Computed values

| Formula | Space group | Method | Result |
|---|---|---|---|
| In$_{12}$MgLa$_{4}$ | Im$\bar{3}$m, #229 | DFT-r2SCAN | interband ε2 (0.5 eV) 75; interband ε2 (0.75 eV) 70; interband ε2 (1 eV) 55; interband ε2 (1.25 eV) 49; interband ε2 (1.5 eV) 35; interband ε2 (2 eV) 19 |
| GaNi$_{4}$Hf | F$\bar{4}$3m, #216 | DFT-r2SCAN | interband ε2 (3 eV) 17; interband ε2 (5 eV) 11 |
| Pt2ZnAl | P4/mmm | DFT-r2SCAN | interband ε2 (0.5 eV) 18; interband ε2 (0.75 eV) 14; interband ε2 (1 eV) 14; interband ε2 (1.25 eV) 13; interband ε2 (1.5 eV) 11; interband ε2 (2 eV) 8.8 |
| Sc2AgC | R-3m | DFT-r2SCAN | interband ε2 (3 eV) 8.5; interband ε2 (5 eV) 6.0 |
| AuPd$_{4}$Mg$_{2}$Sb | R$\bar{3}$m, #166 | DFT-r2SCAN | interband ε2 (3 eV) 9.0; interband ε2 (5 eV) 5.5 |
| La$_{2}$SbS | R$\bar{3}$m, #166 | r2SCAN+rVV10 | interband ε2 (3 eV) 7.8; interband ε2 (5 eV) 6.7 |
| CoMgGe$_{2}$ | Cmcm, #63 | DFT-r2SCAN | interband ε2 (3 eV) 21; interband ε2 (5 eV) 12 |
| Ru2AlSn | P4/mmm | DFT-r2SCAN | interband ε2 (3 eV) 12; interband ε2 (5 eV) 6.3 |
| Co$_{4}$EuLiP$_{4}$ | P4/mmm, #123 | DFT-r2SCAN | interband ε2 (0.5 eV) 46; interband ε2 (0.75 eV) 31; interband ε2 (1 eV) 30; interband ε2 (1.25 eV) 24; interband ε2 (1.5 eV) 19; interband ε2 (2 eV) 15 |
| Y$_{2}$SeBr$_{2}$ | R$\bar{3}$m, #166 | r2SCAN+rVV10 | interband ε2 (0.5 eV) 27; interband ε2 (0.75 eV) 6.4; interband ε2 (1 eV) 2.0; interband ε2 (1.25 eV) 0.96; interband ε2 (1.5 eV) 1.1; interband ε2 (2 eV) 6.0 |
| Cu$_{2}$ScSi | Cmcm, #63 | DFT-r2SCAN | interband ε2 (0.5 eV) 29; interband ε2 (0.75 eV) 18; interband ε2 (1 eV) 11; interband ε2 (1.25 eV) 16; interband ε2 (1.5 eV) 20; interband ε2 (2 eV) 21 |
| MnCoAl2 | P4/mmm | DFT-r2SCAN | interband ε2 (3 eV) 12; interband ε2 (5 eV) 8.6 |